Task: estimate the DFT (PBEsol) result for Ca2Pd3Sn2 in R3m, #160.
Answer: mean density of states in a window of roughly ±0.2 eV centred on EF 0.559 states/eV per atom, Voigt–Reuss–Hill shear modulus 29.57 GPa, VRH-averaged elastic modulus E 78.78 GPa, c11 124.3 GPa, c12 72.35 GPa and c13 53.99 GPa